Within DFT-PBEsol, ScAlO3 (space group P63cm) (temperature: 300) is found to have a κ$_{lat}$,c (300 K, BTE, PBEsol) of 17.39 W m-1 K-1.

Mg$_{2}$SrSb$_{2}$ (space group #164) (temperature: 300, grain: 20) was studied in DFT-PBEsol, where its κ$_{lat}$,c (300 K, BTE, PBEsol) equals 6.29 W m-1 K-1.